DFT results

Within DFT-PBEsol, Zr2HfGeO8 in I-4 is found to have a unit cell volume of 259.5 Å³ and a number of atoms in the cell of 24.
Within SevenNet-0 (machine-learned potential), WAg5 in R32 is found to have a unit cell volume (hexagonal axes) of 321.7 Å³ and a number of atoms in the cell of 18.
Within HSE06+D3(BJ), P2S in C2/m is found to have a volume of the conventional unit cell of 243.6 Å³ and a number of formula units Z of 4.
Ta5NbN6 in P-6 was studied in DFT-PBEsol, where its volume of the unit cell equals 134.7 Å³ and its number of formula units Z equals 1.
Within PET-OMat-S (machine-learned potential), MnCoNi in P3m1 is found to have a conventional cell volume (Z = 1) of 31.92 Å³ and a volume per atom of 10.64 Å³.
NaZnAs in P4/nmm was studied in DFT (r2SCAN), where its unit cell volume equals 121.0 Å³ and its number of formula units Z equals 2.
ordered W0.6Mo0.4 in C2/m was studied in DFT-PBEsol, where its cell volume equals 155.4 Å³ and its number of atoms in the cell equals 10.
NbRu2Mg in Fm-3m was studied in hybrid DFT (HSE06), where its unit cell volume equals 238.0 Å³, its number of formula units Z equals 4 and its volume per atom equals 14.88 Å³.
Be5Se4S in P3m1 was studied in r2SCAN+rVV10, where its volume of the conventional unit cell equals 990.0 Å³, its number of formula units Z equals 6 and its volume per atom equals 16.50 Å³.
Within DFT-PBE, ordered PbHf0.5Ti0.5O3 in Pmm2 is found to have a unit cell volume (10 atoms) of 138.8 Å³ and a volume per atom of 13.88 Å³.
Cd2Hg3ZnS6 in Cm was studied in DFT (r2SCAN), where its cell volume V (24 atoms) equals 593.5 Å³.
Within vdW-DF-C09, sodium lutetium sulfide in R-3m is found to have a unit-cell volume (hexagonal axes) of 254.4 Å³ and a number of formula units Z of 3.